crystal & symmetry & theory & 450 nm reflectance [%] & 550 nm reflectance [%] & 633 nm reflectance [%] & 650 nm reflectance [%] \\
\hline
La2PtIn3 & #194 & DFT-r2SCAN & 54 & 58 & 57 & 57 \\
Ti4Ir5Al & #123 & DFT-r2SCAN & 51 & 45 & 41 & 40 \\
Zr6SnTe & #200 & DFT-r2SCAN & 48 & 58 & 59 & 59 \\
LaAu2InGe & #129 & DFT-r2SCAN & 50 & 52 & 50 & 50 \\
Hf3TaC4 & #166 & DFT-r2SCAN & 38 & 39 & 36 & 35 \\
SrBi2 & #11 & r²SCAN+rVV10 & 56 & 55 & 56 & 57 \\
Rh2InSn2 & Pmmn & DFT-r2SCAN & 49 & 51 & 51 & 52 \\
Y6IrCu2 & Immm & DFT-r2SCAN & 51 & 57 & 57 & 57 \\